First-principles data

PBEsol + SOC gives SrAu2Si2 [I4/mmm] a T_c using a Morel–Anderson pseudopotential μ* of 0.10 of 0.81 K and a T_c using a Morel–Anderson pseudopotential μ* of 0.16 of 0.18 K.

optB88-vdW gives NaSrInF6 [P312] (on the lattice of NaSrGaF6) (remark: without LO-TO splitting) an ω_max(Γ) of 513 cm-1.

r2SCAN+rVV10 gives Au2SnF8 [P-1] a C44 of 21.5 GPa, a C55 of 29.0 GPa, a C66 of 13.1 GPa, a C14 of 10.9 GPa, a C15 of 4.4 GPa and a C16 of 10.9 GPa.

r2SCAN with HSE06 band edges gives Tb on the Ti site in titanium orthosilicate (TiSiO4) [F-43m] (in the growth that favours it most) (remark: further charges may be stable) a ΔE_f(q = 0) with the Fermi energy at the VBM of 2.50 eV and a ΔE_f(q = -1) with the Fermi energy at the VBM of 4.63 eV.

r²SCAN gives Cs2URu3O12 [R-3m] a net magnetic moment μ of 0.0 Bohr magnetons per atom.

HISS gives Cu4S [P-421c] a calculated band-gap energy of 0.0 eV.

r²SCAN predicts that Sr2Zn3Ge [Cm] has a ΔE_f of -0.4 eV/atom.

r²SCAN predicts that NiPt2Zn3 [P4/mmm] has a R at λ = 450 nm of 49 %, a R at λ = 550 nm of 56 %, a R at λ = 633 nm of 62 % and a R at λ = 650 nm of 63 %.

Experimentally, FeF3 (pyrochlore, Fd-3m) has an ordered moment of 3.32 μB (for Fe, neutron diffraction). PBEsol+SOC gives iron(III) fluoride (FeF3) [I41/amd] a largest single-site spin moment (m_max) of 4.062 μ_B and a maximum absolute site-resolved orbital moment m_orb of 0.017 μ_B.

PBEsol gives the (010) surface of Cu2GeO3 [Cc] (15.9 Å film) a surface EA of 5.7 eV.

r2SCAN + SOC predicts that W3MoSe4S4 [P3m1] (remark: The undoped crystal's own electrons and holes change the coefficient by 10 μV/K or more up to 10¹⁹ per cm³ at 900 K, and the second set's often at heavier doping and lower temperature too. Those values hang on the gap, and on giving electrons and holes the same relaxation time. r2SCAN usually makes a gap too narrow. HSE06 gives these bands a gap of 0.95 eV) has a Seebeck coefficient along a at zero doping and T = 600 K of -205 μV/K and a Seebeck coefficient along a at zero doping and T = 900 K of -168 μV/K.

r²SCAN predicts that Mn2ZrAl [Fm-3m] has an avg. Bader vol. (Mn) of 17.0 Å^3, an avg. Bader vol. (Zr) of 15.6 Å^3 and an avg. Bader vol. (Al) of 15.0 Å^3.

r²SCAN predicts that eta-Cu2In (remark: has imaginary modes; without LO-TO splitting) has an ω_max(Γ) of 211 cm-1.

r²SCAN predicts that Pd7InSi2 [I4/mmm] has a C11 of 232 GPa, a C12 of 163 GPa, a C13 of 121 GPa, a C33 of 251 GPa, a C44 of 44.9 GPa and a C66 of 99.2 GPa.

r²SCAN gives Heusler Co2VSi a C11 of 329 GPa, a C12 of 199 GPa and a C44 of 157 GPa.

r2SCAN + SOC predicts that Ca2BiIrO8 [Cmmm] (remark: The undoped crystal's own electrons and holes change the coefficient by 10 μV/K or more up to 10¹⁹ per cm³ at 600 K and up to 10²⁰ at 900 K, and the second set's often at heavier doping and lower temperature too. Those values hang on the gap, and on giving electrons and holes the same relaxation time. r2SCAN usually makes a gap too narrow. HSE06 gives these bands a gap of 1.25 eV) has a Seebeck coefficient along a at zero doping and T = 300 K of 506 μV/K, a Seebeck coefficient along a at zero doping and T = 600 K of 342 μV/K, a Seebeck coefficient along a at zero doping and T = 900 K of 254 μV/K, a b-axis Seebeck coefficient α_b (undoped, T = 300 K) of -455 μV/K, a b-axis Seebeck coefficient α_b (undoped, T = 600 K) of -184 μV/K and a b-axis Seebeck coefficient α_b (undoped, T = 900 K) of -78 μV/K.